DFT results

Compound  Symmetry  Theory  Result
Nb14IrPd  Cmmm  r2SCAN meta-GGA  states at Fermi level with spin-orbit coupling 0.91 per eV per atom
ZrZnSb2  P4/mmm  r2SCAN meta-GGA  states at Fermi level with spin-orbit coupling 0.31 per eV per atom
PdSn  P63/mmc  r2SCAN meta-GGA  states at Fermi level with spin-orbit coupling 0.45 per eV per atom
RhIrPt2  R3m  r2SCAN meta-GGA  states at Fermi level with spin-orbit coupling 1.40 per eV per atom; cohesive energy with spin-orbit coupling 5.48 eV/atom
Mg2Au3Al  Cmmm  r2SCAN meta-GGA  states at Fermi level with spin-orbit coupling 0.26 per eV per atom
LaNiRhSb2  P4/nmm  r2SCAN meta-GGA  states at Fermi level with spin-orbit coupling 0.39 per eV per atom
MnPd4PtP  P4/mmm  r2SCAN meta-GGA  states at Fermi level with spin-orbit coupling 0.28 per eV per atom
Sr2Ir3CuGe4  P-4m2  r2SCAN meta-GGA  states at Fermi level with spin-orbit coupling 0.56 per eV per atom